First-principles data

We ran DFT (LDA) on Al2AsSb (P4/mmm) and found that its volume of the unit cell (4 atoms) is 81.34 Å³.

We ran r²SCAN+rVV10 on BiScSe2 (R-3m) and found that its volume of the unit cell (hexagonal axes) is 326.4 Å³ and its number of formula units Z is 3.

We ran DFT-r2SCAN on ScAg2Al (Fm-3m) and found that its volume of the unit cell (Z = 4) is 282.2 Å³ and its volume per atom is 17.64 Å³.

We ran AM05 on cubanite (CuFe2S3) (remark: it relaxed far from the starting structure) and found that its volume of the unit cell (24 atoms) is 356.6 Å³.

When Li3In2CoO6 (C2/m) is calculated with DFT-PBEsol, the volume of the unit cell (24 atoms) is 239.5 Å³.

When KLiWO4 (P6_3) is calculated with DFT-r2SCAN, the volume of the unit cell is 244.6 Å³ and the number of atoms in the cell is 14.

When delafossite CuCoO2 is calculated with DFT-r2SCAN, the volume of the unit cell (hexagonal axes, 12 atoms) is 117.2 Å³.

We ran DFT-r2SCAN on orthorhombic Co2P and found that its volume of the unit cell is 127.6 Å³ and its number of atoms in the cell is 12.